{"formula": "tetragonal I4SrZn", "sg": "#121", "xc": "r2SCAN+rVV10", "unit cell volume (12 atoms) [Å³]": 471.2}
{"formula": "tetragonal GeMg2P4Sn", "sg": "#82", "xc": "hybrid DFT (HSE06)", "unit-cell volume [Å³]": 375.4, "number of formula units Z": 2}
{"formula": "monoclinic AgGaOS", "sg": "#14", "xc": "DFT (PBEsol)", "volume of the unit cell [Å³]": 284.8, "number of atoms in the cell": 16, "volume per atom [Å³]": 17.80}
{"formula": "tetragonal SeV2", "sg": "#129", "xc": "r2SCAN+rVV10", "cell volume (Z = 2) [Å³]": 94.42, "volume per atom [Å³]": 15.74}
{"formula": "Al4PAs3", "sg": "Amm2", "xc": "PET-OMAD-S+D3(BJ) (machine-learned potential)", "conventional cell volume (16 atoms) [Å³]": 346.3}
{"formula": "tetragonal Ni2Pt4Si3", "sg": "#139", "xc": "DFT (r2SCAN)", "volume of the unit cell [Å³]": 257.8, "number of formula units Z": 2}
{"formula": "monoclinic Ag2B2S3Se", "sg": "#5", "xc": "TPSS", "cell volume V [Å³]": 267.9, "number of formula units Z": 2}
{"formula": "Cr3Si-type Nb3Rh", "xc": "DFT (r2SCAN)", "volume of the conventional unit cell (8 atoms) [Å³]": 136.5}